Calculated properties

When NbTi2SiC4 (P3m1) is calculated with HSE06, the N(E) within ~0.4 eV of E_F is 0.291 states/eV per atom. We ran WC on TaNbCo4 (P63mc) (no spin) and found that its N(E) within ~0.4 eV of E_F is 1.454 states/eV per atom. We ran OFR2 on Ru3Ir (P63/mmc) and found that its N(E) within ~0.4 eV of E_F is 0.861 states/eV per atom. We ran r²SCAN+rVV10 on a neutral W vacancy (14-fold site) in WMoCr (P3m1) (36-atom cell) and found that its N(E) within ~0.4 eV of E_F is 0.664 states/eV per atom. We ran PBEsol on a Ti-for-W substitution (Ti_{W}) (site 1 of 2) in Ta3W2Mo2P7 (P3m1) (substitution level 1/6) and found that its N(E) within ~0.4 eV of E_F is 0.361 states/eV per atom. We ran r2SCAN on Fe3PtPdNi7 (Fmmm) and found that its N(E) within ~0.4 eV of E_F is 0.632 states/eV per atom, its spin polarisation in the vicinity of the Fermi level is -57.00 % and its largest atomic spin magnetic moment is 3.342 μ_B. When a Cu-for-Mg substitution (Cu_{Mg}) in MgRu2Al3 (P4/mmm) (substitution level 1/9) is calculated with HSE06 (remark: doubtful), the N(E) within ~0.4 eV of E_F is 0.180 states/eV per atom. We ran r2SCAN on Ge5Si4C3 (Pm) (under +3.6% shear between [001] and [010]) and found that its N(E) within ~0.4 eV of E_F is 0.071 states/eV per atom, its E_strained − E_unstrained is 4.970 meV per atom and its σ_shear is 2.704 GPa. When Ga13C2 (R-3m) is calculated with PBEsol, the N(E) within ~0.4 eV of E_F is 0.289 states/eV per atom, the polycrystalline shear modulus in the Voigt-Reuss-Hill approximation is 31.39 GPa, the E_VRH is 82.36 GPa, the elastic modulus C11 is 112.4 GPa, the elastic modulus C12 is 51.47 GPa and the elastic modulus C13 is 48.84 GPa. When neutral interstitial H (H_{i}) in FeCo6Ge (P-6m2) (24-site supercell) is calculated with r2SCAN, the N(E) within ~0.4 eV of E_F is 0.838 states/eV per atom, the spin polarisation in the vicinity of the Fermi level is -65.78 %, the net spin magnetisation per cell is 38.05 μ_B and the largest atomic spin magnetic moment is 2.962 μ_B. When Ti13Ni2 (P-1) is calculated with revTPSS, the N(E) within ~0.4 eV of E_F is 1.306 states/eV per atom. When In2GeSTe2 (Fmm2) is calculated with r²SCAN-L, the N(E) within ~0.4 eV of E_F is 0.389 states/eV per atom.